Calculated properties

* Hg$_3$Te$_2$Br$_2$ (space group I2$_1$3), p-type carriers: r2SCAN+SOC Seebeck coefficient at 600 K (doping 1e+18 per cm³) 792 μV/K, Seebeck coefficient at 600 K (doping 1e+19 per cm³) 594 μV/K, Seebeck coefficient at 600 K (doping 1e+20 per cm³) 395 μV/K, Seebeck coefficient at 600 K (doping 1e+21 per cm³) 199 μV/K
* Ti$_3$Nb$_4$WC$_8$ (space group I4/mmm): r²SCAN magnetic moment 0.00 μB/atom